Calculated properties

tetragonal AgZnAl2 (P4mm); r2SCAN; mean atoms-in-molecules (AIM) basin volume for Ag: 18.6 Å³; mean atoms-in-molecules (AIM) basin volume for Zn: 15.6 Å³; mean atoms-in-molecules (AIM) basin volume for Al: 14.7 Å³
orthorhombic Ag2Au4Ga3 (Cmce); r2SCAN; mean atoms-in-molecules (AIM) basin volume for Ag: 18.4 Å³; mean atoms-in-molecules (AIM) basin volume for Au: 21.2 Å³; mean atoms-in-molecules (AIM) basin volume for Ga: 13.9 Å³
tetragonal BaPt4Zn9 (I4/mcm); r2SCAN; mean atoms-in-molecules (AIM) basin volume for Ba: 24.5 Å³; mean atoms-in-molecules (AIM) basin volume for Pt: 22.2 Å³; mean atoms-in-molecules (AIM) basin volume for Zn: 13.0 Å³
tetragonal Sc4AsTe3 (I4/mmm); r2SCAN; mean atoms-in-molecules (AIM) basin volume for Sc: 12.3 Å³; mean atoms-in-molecules (AIM) basin volume for As: 33.2 Å³; mean atoms-in-molecules (AIM) basin volume for Te: 37.6 Å³